Computed values

- La4Sn2O (P21/m): r2SCAN net spin magnetisation including spin-orbit coupling 1.83 μB per formula unit
- BaNp2F11 (Ima2): r²SCAN+U net spin magnetisation including spin-orbit coupling 4.75 μB per formula unit